HSE06+D3 gives Au2SnF8 (space group P-1) (temperature: 300) a lattice thermal conductivity along c at 300 K by the Boltzmann equation in HSE06 of 1.40 W/(m K).